Calculated properties

DFT-r2SCAN gives MnRu3 (R-3m) (remark: not the ground state) a net magnetic moment of 5.97 μB/formula unit.

DFT-r2SCAN predicts that Y8CoSn2 (C2/m) has a net magnetic moment of 0.00 μB/formula unit.